monoclinic La3Pd2Sb4 (lanthanum palladium antimonide) (C2/m)
functional: r²SCAN+rVV10
mean imaginary dielectric constant ε₂ due to interband transitions at wavelengths of 800 to 2500 nm: 27

Zr8Sb (I4/mmm)
functional: DFT (r2SCAN)
mean imaginary dielectric constant ε₂ due to interband transitions at wavelengths of 800 to 2500 nm: 57

rhombohedral CaLa3Pd8 intermetallic (R3m)
functional: DFT (r2SCAN)
mean imaginary dielectric constant ε₂ due to interband transitions at wavelengths of 800 to 2500 nm: 39

ScPd3Cu2 (Cmmm)
functional: DFT (r2SCAN)
mean imaginary dielectric constant ε₂ due to interband transitions at wavelengths of 800 to 2500 nm: 42

tetragonal BaMg2IrGe (barium magnesium iridium germanide) (P4/mmm)
functional: DFT (r2SCAN)
mean imaginary dielectric constant ε₂ due to interband transitions at wavelengths of 800 to 2500 nm: 9.0

hexagonal HfPdIn intermetallic (P-62m)
functional: DFT (r2SCAN)
mean imaginary dielectric constant ε₂ due to interband transitions at wavelengths of 800 to 2500 nm: 25

orthorhombic Ti2TaPt5 intermetallic (Ibam)
functional: DFT (r2SCAN)
mean imaginary dielectric constant ε₂ due to interband transitions at wavelengths of 800 to 2500 nm: 37

monoclinic Ba2In2Bi2Sb (barium indium bismuth antimonide) (C2/m)
functional: r²SCAN+rVV10
mean imaginary dielectric constant ε₂ due to interband transitions at wavelengths of 800 to 2500 nm: 18

tetragonal Zr2Ru5SnSi2 (zirconium ruthenium tin silicide) (P4/mbm)
functional: DFT (r2SCAN)
mean imaginary dielectric constant ε₂ due to interband transitions at wavelengths of 800 to 2500 nm: 15

orthorhombic VMo2Si (vanadium molybdenum silicide) (Ama2)
functional: DFT (r2SCAN)
mean imaginary dielectric constant ε₂ due to interband transitions at wavelengths of 800 to 2500 nm: 46

tetragonal Au5InGe (gold indium germanide) (P4/mmm)
functional: DFT (r2SCAN)
mean imaginary dielectric constant ε₂ due to interband transitions at wavelengths of 800 to 2500 nm: 27

Ta2MnB2 (Immm)
functional: DFT (r2SCAN)
mean imaginary dielectric constant ε₂ due to interband transitions at wavelengths of 800 to 2500 nm: 41

orthorhombic RhIrPd intermetallic (Pmmn)
functional: DFT (r2SCAN)
mean imaginary dielectric constant ε₂ due to interband transitions at wavelengths of 800 to 2500 nm: 100

tetragonal PdCu2Ag intermetallic (P4/mmm)
functional: DFT (r2SCAN)
mean imaginary dielectric constant ε₂ due to interband transitions at wavelengths of 800 to 2500 nm: 17

orthorhombic BaAgGe (barium silver germanide) (Imm2)
functional: DFT (r2SCAN)
mean imaginary dielectric constant ε₂ due to interband transitions at wavelengths of 800 to 2500 nm: 12

tetragonal CaLa2Pd2 intermetallic (P4/mbm)
functional: DFT (r2SCAN)
mean imaginary dielectric constant ε₂ due to interband transitions at wavelengths of 800 to 2500 nm: 36

tetragonal Ti2IrZn intermetallic (P4/mmm)
functional: DFT (r2SCAN)
mean imaginary dielectric constant ε₂ due to interband transitions at wavelengths of 800 to 2500 nm: 29

rhombohedral MgIr2Zn6 intermetallic (R-3m)
functional: DFT (r2SCAN)
mean imaginary dielectric constant ε₂ due to interband transitions at wavelengths of 800 to 2500 nm: 28

rhombohedral Dy2AuAl6Si4 (dysprosium gold aluminum silicide) (R-3m)
functional: DFT (r2SCAN)
mean imaginary dielectric constant ε₂ due to interband transitions at wavelengths of 800 to 2500 nm: 16

orthorhombic Sr4Bi2N (strontium bismuth nitride) (Cmmm)
functional: r²SCAN+rVV10
mean imaginary dielectric constant ε₂ due to interband transitions at wavelengths of 800 to 2500 nm: 6.7

hexagonal PdNb4Se8 (palladium niobium selenide) (P63/mmc)
functional: DFT (r2SCAN)
mean imaginary dielectric constant ε₂ due to interband transitions at wavelengths of 800 to 2500 nm: 15

rhombohedral NiIr2Pd intermetallic (R-3m)
functional: DFT (r2SCAN)
mean imaginary dielectric constant ε₂ due to interband transitions at wavelengths of 800 to 2500 nm: 85

monoclinic LaYRu2Si4 (lanthanum yttrium ruthenium silicide) (Pm)
functional: DFT (r2SCAN)
mean imaginary dielectric constant ε₂ due to interband transitions at wavelengths of 800 to 2500 nm: 23

orthorhombic NiCu3Au4 intermetallic (Pmmm)
functional: DFT (r2SCAN)
mean imaginary dielectric constant ε₂ due to interband transitions at wavelengths of 800 to 2500 nm: 28